compound, symmetry, functional, result
BRhW, Cmcm, DFT-r2SCAN, unscreened Drude plasma energy 5.07 eV; minimum unscreened plasma energy over polarizations 4.13 eV; LSPR quality factor −ε′/ε″ (λ = 633 nm) 0.19; solar absorptance α_s (opaque) 35 %; VLT (10 nm film) 16 %; spectral width of the indefinite-permittivity range 0.00 eV
AlPd5Sc2, Pbam, DFT-r2SCAN, unscreened Drude plasma energy 2.70 eV; minimum unscreened plasma energy over polarizations 2.53 eV; ħω of the lowest plasmon 9.95 eV; solar absorptance α_s (opaque) 45 %; VLT (10 nm film) 19 %; spectral width of the indefinite-permittivity range 0.00 eV
ScNiRu, Imma, DFT-r2SCAN, unscreened Drude plasma energy 4.02 eV; minimum unscreened plasma energy over polarizations 3.14 eV; ħω of the lowest plasmon 10.13 eV; LSPR quality factor −ε′/ε″ (λ = 633 nm) 0.23; solar absorptance α_s (opaque) 34 %; VLT (10 nm film) 15 %
AsCrPd, P-62m, DFT-r2SCAN, unscreened Drude plasma energy 2.49 eV; minimum unscreened plasma energy over polarizations 2.17 eV; ħω of the lowest plasmon 16.49 eV; solar absorptance α_s (opaque) 49 %; VLT (10 nm film) 22 %; spectral width of the indefinite-permittivity range 0.00 eV
Ge2InLa3, Immm, DFT-r2SCAN, unscreened Drude plasma energy 1.98 eV; minimum unscreened plasma energy over polarizations 1.62 eV; ħω of the lowest plasmon 12.22 eV; solar absorptance α_s (opaque) 48 %; VLT (10 nm film) 25 %; spectral width of the indefinite-permittivity range 0.00 eV
Hf4GeAs, P4/mcc, DFT-r2SCAN, unscreened Drude plasma energy 3.86 eV; minimum unscreened plasma energy over polarizations 2.30 eV; ħω of the lowest plasmon 18.81 eV; solar absorptance α_s (opaque) 46 %; VLT (10 nm film) 24 %; spectral width of the indefinite-permittivity range 0.00 eV
Y2Zr, I4/mmm, DFT-r2SCAN, unscreened Drude plasma energy 2.19 eV; ħω of the lowest plasmon 13.26 eV; LSPR quality factor −ε′/ε″ (λ = 633 nm) 0.24; solar absorptance α_s (opaque) 40 %; VLT (10 nm film) 29 %; avg. Im ε_inter for λ from 800 to 2500 nm 45
Y8Sn3AsTe4, R-3m, r²SCAN+rVV10, unscreened Drude plasma energy 2.69 eV; minimum unscreened plasma energy over polarizations 2.63 eV; ħω of the lowest plasmon 15.12 eV; solar absorptance α_s (opaque) 62 %; VLT (10 nm film) 39 %; spectral width of the indefinite-permittivity range 0.00 eV
CaGa3La2Rh4, P-4m2, DFT-r2SCAN, unscreened Drude plasma energy 3.01 eV; minimum unscreened plasma energy over polarizations 2.78 eV; ħω of the lowest plasmon 12.47 eV; solar absorptance α_s (opaque) 45 %; VLT (10 nm film) 21 %; spectral width of the indefinite-permittivity range 0.00 eV
Cu2MnSb, P4/mmm, DFT-r2SCAN, unscreened Drude plasma energy 4.61 eV; minimum unscreened plasma energy over polarizations 4.27 eV; ħω of the lowest plasmon 15.43 eV; solar absorptance α_s (opaque) 39 %; VLT (10 nm film) 19 %; spectral width of the indefinite-permittivity range 0.00 eV
RuScSi2Y, I-4m2, DFT-r2SCAN, unscreened Drude plasma energy 3.73 eV; minimum unscreened plasma energy over polarizations 3.21 eV; ħω of the lowest plasmon 16.67 eV; solar absorptance α_s (opaque) 49 %; VLT (10 nm film) 23 %; spectral width of the indefinite-permittivity range 0.00 eV
Br5Hg2K2, C2/m, r²SCAN+rVV10, unscreened Drude plasma energy 2.01 eV; minimum unscreened plasma energy over polarizations 0.07 eV; ħω of the lowest plasmon 1.65 eV; onset of interband transitions 2.45 eV; photon-energy span of the clear window above the plasmon 0.80 eV; solar absorptance α_s (opaque) 65 %
BBaPRu2, I4mm, DFT-r2SCAN, unscreened Drude plasma energy 2.67 eV; minimum unscreened plasma energy over polarizations 2.05 eV; ħω of the lowest plasmon 12.63 eV; solar absorptance α_s (opaque) 57 %; VLT (10 nm film) 38 %; spectral width of the indefinite-permittivity range 0.00 eV
Zr2Co3Ge, R-3m, DFT-r2SCAN, unscreened Drude plasma energy 3.96 eV; minimum unscreened plasma energy over polarizations 3.12 eV; ħω of the lowest plasmon 18.05 eV; LSPR quality factor −ε′/ε″ (λ = 633 nm) 0.02; solar absorptance α_s (opaque) 38 %; VLT (10 nm film) 19 %
Al18Mg3V2, Fd-3m, DFT-r2SCAN, unscreened Drude plasma energy 2.48 eV; ħω of the lowest plasmon 16.15 eV; LSPR quality factor −ε′/ε″ (λ = 633 nm) 0.17; solar absorptance α_s (opaque) 30 %; VLT (10 nm film) 9 %; avg. Im ε_inter for λ from 800 to 2500 nm 70
ZrNi2Sn2, P4/nmm, DFT-r2SCAN, unscreened Drude plasma energy 3.86 eV; minimum unscreened plasma energy over polarizations 3.65 eV; ħω of the lowest plasmon 15.64 eV; solar absorptance α_s (opaque) 45 %; VLT (10 nm film) 22 %; spectral width of the indefinite-permittivity range 0.00 eV